First-principles data

Formula  Symmetry  Method  Result
iridium monoboride (IrB)  I4_1md, #109  r2SCAN meta-GGA  volume of the unit cell (Z = 4) 84.73 Å³; volume per atom 10.59 Å³
lithium aluminum selenide (LiAlSe2)  I-42d, #122  HSE06 hybrid DFT  cell volume V 371.0 Å³; number of atoms in the cell 16; volume per atom 23.19 Å³
MgPt3  R-3m, #166  r2SCAN meta-GGA  cell volume (hexagonal axes, Z = 9) 623.2 Å³
marcasite iron ditelluride  -  GGA-PBEsol  unit cell volume 122.2 Å³; number of atoms in the cell 6; volume per atom 20.37 Å³
MoW2  I4/mmm, #139  GGA-PBEsol  unit cell volume (Z = 2) 93.37 Å³
CsLuS2  R-3m  r2SCAN+rVV10  volume of the unit cell (hexagonal axes) 327.6 Å³; number of atoms in the cell 12
LiZr5Sn3  P6_3/mcm, #193  r2SCAN meta-GGA  volume of the conventional unit cell 387.5 Å³; number of atoms in the cell 18; volume per atom 21.53 Å³
CoTaTe2  P2_1/c, #14  r2SCAN+rVV10  conventional cell volume (16 atoms) 365.4 Å³; volume per atom 22.84 Å³
SrInSn4  Immm, #71  MACE-MPA-0 (machine-learned potential)  unit cell volume (Z = 2) 356.7 Å³; volume per atom 29.72 Å³
Pt4CoNi  P4/nmm, #129  PET-OMat-S (machine-learned potential)  conventional cell volume (Z = 2) 169.5 Å³
HfZrGeSi  P4/mmm, #123  r2SCAN meta-GGA  volume of the unit cell 79.14 Å³; number of atoms in the cell 4
LuGa4  I4/mmm, #139  r2SCAN meta-GGA  unit cell volume (Z = 4) 370.8 Å³
Y3Co4  Cmcm, #63  GGA-PBE  volume of the conventional unit cell (28 atoms) 515.8 Å³
BaSr2Hg3  P-3m1, #164  GGA-PBEsol  unit-cell volume 189.2 Å³; number of formula units Z 1
cubic perovskite strontium hafnate  -  MACE-MPA-0 (machine-learned potential)  volume of the unit cell 70.98 Å³; number of atoms in the cell 5; volume per atom 14.20 Å³
Fe3Ni8  C2/m, #12  r2SCAN meta-GGA  conventional cell volume 239.1 Å³; number of formula units Z 2
Bi4O5Te  C2/m, #12  r2SCAN+rVV10  unit cell volume 768.0 Å³; number of formula units Z 4
B3O4Cl  I4_1, #80  GGA-PBE  cell volume 784.3 Å³; number of formula units Z 4
Li4Ni3Ti5O16  P2_1, #4  r2SCAN+U  unit cell volume (Z = 2) 574.0 Å³
Mo2RhIr5  Amm2, #38  r2SCAN meta-GGA  cell volume V (16 atoms) 229.1 Å³; volume per atom 14.32 Å³
CuAg7S4  Cm  HSE06+D3(BJ)  unit cell volume 431.2 Å³; number of formula units Z 2; volume per atom 17.96 Å³
4H-tin disulfide  P6_3mc, #186  PET-OMat-S+D3(BJ) (machine-learned potential)  unit-cell volume 136.2 Å³; number of formula units Z 2
In3AlAsSb3  Cm, #8  PET-OMAD-S+D3(BJ) (machine-learned potential)  cell volume V 485.9 Å³; number of atoms in the cell 16
rubidium perchlorate (RbClO4)  Cmcm, #63  rev-vdW-DF2  volume of the unit cell 424.8 Å³; number of atoms in the cell 24